Task: estimate the HSE06 result for Mg4IrCu (No. 97).
Answer: near-Fermi-level density of states (DOS, window half-width ≈ 0.4 eV) 0.202 states/eV per atom

Task: estimate the OFR2 result for ScMn3Rh3P4 (P-6m2).
Answer: near-Fermi-level density of states (DOS, window half-width ≈ 0.4 eV) 0.567 states/eV per atom, spin polarisation in the vicinity of the Fermi level -15.46 % and maximum local spin moment 1.317 Bohr magnetons